Calculated properties

At the DFT-LDA level, monoclinic Mo4S3Te5 (Pm) shows a unit cell volume of 264.3 Å³ and a number of formula units Z of 1.